| Crystal | Space group | Functional | Result |
|---|---|---|---|
| monoclinic Hf3CoIn | P2_1/m | r2SCAN meta-GGA | energy above the convex hull 110 meV per atom; cohesive energy (E_coh) 5.43 eV per atom; DOS at EF 0.70 per eV per atom; Sommerfeld constant without mass enhancement 8.25 mJ/(mol K²); mass density 11.87 g/cm3; SOC-corrected formation energy -0.194 eV per atom |
| trigonal Ti2Te3 | P-31c | r2SCAN+rVV10 | energy above the convex hull 4 meV per atom; cohesive energy (E_coh) 4.34 eV per atom; DOS at EF 0.46 per eV per atom; Sommerfeld constant without mass enhancement 5.45 mJ/(mol K²); mass density 6.32 g/cm3; SOC-corrected formation energy -0.860 eV per atom |
| tetragonal LaYSb | I4/mmm | r2SCAN+rVV10 | energy above the convex hull 23 meV per atom; cohesive energy (E_coh) 4.81 eV per atom; DOS at EF 0.76 per eV per atom; Sommerfeld constant without mass enhancement 5.37 mJ/(mol K²); mass density 6.61 g/cm3; SOC-corrected formation energy -1.018 eV per atom |
| CrFeCo2 | P4/mmm | r2SCAN meta-GGA | energy above the convex hull 203 meV per atom; cohesive energy (E_coh) 4.31 eV per atom; DOS at EF 0.68 per eV per atom; Sommerfeld constant without mass enhancement 6.40 mJ/(mol K²); mass density 8.21 g/cm3 |